First-principles data

| Crystal | Symmetry | Functional | Remark | Result |
|---|---|---|---|---|
| SrLaNbVO6 | Pc, no. 7 | r2SCAN meta-GGA | - | largest atomic magnetic moment 1.88 μ_B; Js 0.00 T; magnetic energy difference ΔE = E_other − EFM (lowest-energy other order) -69 meV per magnetic atom |
| Ni2FeOF5 | Pca21, no. 29 | r2SCAN+U | - | largest atomic magnetic moment 3.85 μ_B |
| LiSrFe4P4 | P4/mmm | r2SCAN meta-GGA | - | largest atomic magnetic moment 1.61 μ_B; Js 0.00 T; absolute DOS spin polarization at EF 0.0 %; magnetic energy difference ΔE = E_other − EFM (lowest-energy other order) -73 meV per magnetic atom |
| LiAgCoF6 | Pc, no. 7 | r2SCAN meta-GGA | - | largest atomic magnetic moment 3.00 μ_B; Js 0.00 T; magnetic energy difference ΔE = E_other − EFM (lowest-energy other order) -10.5 meV per magnetic atom |
| Cs2NaIrO4 | I4/mmm | r2SCAN meta-GGA | - | largest atomic magnetic moment 0.66 μ_B; Js 0.00 T; magnetic energy difference ΔE = E_other − EFM (lowest-energy other order) -2 meV per magnetic atom |
| Ca3Sc5Al4 | P4/mmm, no. 123 | r2SCAN meta-GGA | - | largest atomic magnetic moment 0.07 μ_B; Js 0.03 T; absolute DOS spin polarization at EF 2 %; magnetic energy difference ΔE = E_other − EFM (lowest-energy other order) 7 meV per magnetic atom |
| lithium iron arsenide (LiFeAs) | P-62m, no. 189 | r2SCAN meta-GGA | - | largest atomic magnetic moment 2.93 μ_B; Js 0.00 T; absolute DOS spin polarization at EF 0.0 %; magnetic energy difference ΔE = E_other − EFM (lowest-energy other order) -223.5 meV per magnetic atom |
| MnGaIr2O5F3 | Pmn21, no. 31 | r2SCAN meta-GGA | the magnetic order is undecided | largest atomic magnetic moment 4.21 μ_B; Js 0.00 T; absolute DOS spin polarization at EF 0.0 %; magnetic energy difference ΔE = E_other − EFM (lowest-energy other order) -21 meV per magnetic atom |
| Ti2Nb7Se | C2/m | r2SCAN meta-GGA | - | largest atomic magnetic moment 0.40 μ_B; Js 0.05 T; absolute DOS spin polarization at EF 4 %; magnetic energy difference ΔE = E_other − EFM (lowest-energy other order) 2 meV per magnetic atom |
| PuZn2 | Fd-3m, no. 227 | r2SCAN meta-GGA | - | largest atomic magnetic moment 5.19 μ_B; Js 0.00 T; absolute DOS spin polarization at EF 0.0 %; magnetic energy difference ΔE = E_other − EFM (lowest-energy other order) -52 meV per magnetic atom |
| CoPt2S4 | Fd-3m, no. 227 | r2SCAN meta-GGA | - | largest atomic magnetic moment 1.57 μ_B; Js 0.00 T; absolute DOS spin polarization at EF 0.0 %; magnetic energy difference ΔE = E_other − EFM (lowest-energy other order) -15 meV per magnetic atom |
| La2CuZrO6 | P21/c, no. 14 | r2SCAN+rVV10 | - | largest atomic magnetic moment 0.54 μ_B; Js 0.00 T; magnetic energy difference ΔE = E_other − EFM (lowest-energy other order) -108.6 meV per magnetic atom |
| K2CoI3F | Cm, no. 8 | r2SCAN+U | the magnetic order is undecided | largest atomic magnetic moment 2.41 μ_B; Js 0.12 T; magnetic energy difference ΔE = E_other − EFM (lowest-energy other order) 0.0 meV per magnetic atom |
| Ni2FeAl | I4/mmm | r2SCAN meta-GGA | - | largest atomic magnetic moment 3.08 μ_B; Js 1.00 T; absolute DOS spin polarization at EF 68 %; magnetic energy difference ΔE = E_other − EFM (lowest-energy other order) 15 meV per magnetic atom |
| RuIr2Zn | Cmcm, no. 63 | GGA-PBE | - | largest atomic magnetic moment 0.55 μ_B; Js 0.20 T; absolute DOS spin polarization at EF 4 %; magnetic energy difference ΔE = E_other − EFM (lowest-energy other order) 6 meV per magnetic atom |
| MnSnO4 | P2/c | r2SCAN+U | - | largest atomic magnetic moment 2.60 μ_B; Js 0.00 T; magnetic energy difference ΔE = E_other − EFM (lowest-energy other order) -2 meV per magnetic atom |